Simulation summary

| compound | symmetry | functional | elastic-constant Debye temperature TD [K] |
|---|---|---|---|
| Al₃S₄ | Cmmm | r2SCAN meta-GGA | 554.5 |
| HfNb₃CN₂ | Imm2 | DFT (PBEsol) | 570.6 |